{"compound": "Sc5TaIr6", "space_group": "Immm", "method": "r²SCAN", "energy above hull (E_hull) [meV/atom]": 28, "crystal binding energy relative to isolated atoms [eV atom⁻¹]": 6.92, "N(EF) [per eV per atom]": 0.29, "unenhanced Sommerfeld coefficient γ [mJ/(mol K²)]": 8.3, "density [g/cc]": 13, "formation energy E_f calculated with spin–orbit coupling (SOC) [eV atom⁻¹]": -1.002}